Simulation summary

Task: estimate the PBEsol result for Ti4SiC2S (Amm2).
Answer: cell volume V (Z = 2) 197.9 Å³ and volume per atom 12.37 Å³

Q: What does PBEsol give for Pt?
A: The cell volume V is 60.07 Å³ and the number of atoms in the cell is 4.